First-principles data

Q: What does LDA give for LiNiF₄ (Cmmm)?
A: The unit cell volume (Z = 2) is 113.4 Å³.

Task: estimate the HSE12 result for hexagonal zirconium monoxide (P6̄2m).
Answer: cell volume V 75.85 Å³ and number of atoms in the cell 6

Task: estimate the PET-OMat-S (machine-learned potential) result for PdMnSb (I4̄m2) (remark: not the ground state; doubtful).
Answer: unit cell volume 120.3 Å³ and number of atoms in the cell 6

Task: estimate the MACE-MPA-0 (machine-learned potential) result for TiSnSe₄O₁₂ (P1̄).
Answer: cell volume V (18 atoms) 281.0 Å³